## tetragonal Sc5Pd2Bi (space group No. 140)
r²SCAN results
remark: metallic, and in good metals electrons carry most of the heat
B/G: 3.67
longitudinal speed of sound: 4.21 km/s
transverse acoustic velocity: 1.88 km/s
mean acoustic wave velocity: 2.12 km/s
characteristic Debye temperature Θ: 227 K
lower limit of lattice thermal conductivity: 0.57 W/m·K

## tetragonal ScTaIr2 (space group No. 123)
r²SCAN results
remark: metallic, and in good metals electrons carry most of the heat
B/G: 2.46
longitudinal speed of sound: 4.53 km/s
transverse acoustic velocity: 2.33 km/s
mean acoustic wave velocity: 2.61 km/s
characteristic Debye temperature Θ: 306 K
lower limit of lattice thermal conductivity: 0.80 W/m·K

## tetragonal Ba2YCu2InO7 (space group No. 123)
r²SCAN results
B/G: 1.87
longitudinal speed of sound: 5.53 km/s
transverse acoustic velocity: 3.09 km/s
mean acoustic wave velocity: 3.44 km/s
characteristic Debye temperature Θ: 423 K
lower limit of lattice thermal conductivity: 1.1 W/m·K

## Pd6GaAl (space group P4/mmm)
r²SCAN results
remark: metallic, and in good metals electrons carry most of the heat
B/G: 3.71
longitudinal speed of sound: 4.83 km/s
transverse acoustic velocity: 2.15 km/s
mean acoustic wave velocity: 2.43 km/s
characteristic Debye temperature Θ: 296 K
lower limit of lattice thermal conductivity: 0.85 W/m·K